DFT results

Q: What does r2SCAN+rVV10 give for LaCoIn2Te in P4/mmm?
A: The mean interband ε2 from 800 to 2500 nm is 7.9.

Q: What does r2SCAN meta-GGA give for Hf3Cu4Si4 in Immm?
A: The mean interband ε2 from 800 to 2500 nm is 24.

Task: estimate the r2SCAN meta-GGA result for HfMnFe in Imma.
Answer: mean interband ε2 from 800 to 2500 nm 37

Task: estimate the r2SCAN meta-GGA result for CaPt5Si3 in Cmcm.
Answer: mean interband ε2 from 800 to 2500 nm 29

Q: What does r2SCAN meta-GGA give for LaScPd2Sn2 in P-3m1?
A: The mean interband ε2 from 800 to 2500 nm is 20.

Task: estimate the r2SCAN meta-GGA result for Mg2Pd8Sb in C2/m.
Answer: mean interband ε2 from 800 to 2500 nm 40

Q: What does r2SCAN meta-GGA give for Ca2Zn3GaAl4 in P-4m2?
A: The mean interband ε2 from 800 to 2500 nm is 19.

Task: estimate the r2SCAN meta-GGA result for LaMgPtAl in Cmc21.
Answer: mean interband ε2 from 800 to 2500 nm 36

Q: What does r2SCAN meta-GGA give for Sr2Ga2Al3 in C2/m?
A: The mean interband ε2 from 800 to 2500 nm is 21.

Q: What does r2SCAN meta-GGA give for Zr2VMn3 in R-3m?
A: The mean interband ε2 from 800 to 2500 nm is 37.

Q: What does r2SCAN meta-GGA give for CaYGa2 in Amm2?
A: The mean interband ε2 from 800 to 2500 nm is 26.

Q: What does r2SCAN meta-GGA give for YAu4Al8Si in I4/mmm?
A: The mean interband ε2 from 800 to 2500 nm is 29.

Task: estimate the r2SCAN meta-GGA result for Y2ScRh5Si2 in P4/mbm.
Answer: mean interband ε2 from 800 to 2500 nm 33

Task: estimate the r2SCAN meta-GGA result for La2Pd3P in Fmmm.
Answer: mean interband ε2 from 800 to 2500 nm 27

Task: estimate the r2SCAN+rVV10 result for InZrS2 in P3m1.
Answer: mean interband ε2 from 800 to 2500 nm 12

Q: What does r2SCAN meta-GGA give for La2Sc4Sn3O2 in I4/mmm?
A: The mean interband ε2 from 800 to 2500 nm is 18.